Task: estimate the r2SCAN result for the (10-1) surface of Ta5AlC6 [C2/m].
Answer: work function 3.51 eV

Task: estimate the r2SCAN+rVV10 result for C7H14Br2O3 [Pmn21, orthorhombic].
Answer: distance to the convex hull 183 meV/atom, atomisation energy per atom 4.11 eV/atom and mass per unit volume 1.92 g cm⁻³